{"formula": "Ni9Mg2La", "sg": "R-3m", "xc": "r²SCAN", "elastic constant C11 [GPa]": 221, "elastic constant C12 [GPa]": 103, "elastic constant C13 [GPa]": 86.7, "elastic constant C33 [GPa]": 264, "elastic constant C44 [GPa]": 64.4, "elastic constant C14 [GPa]": 10.0}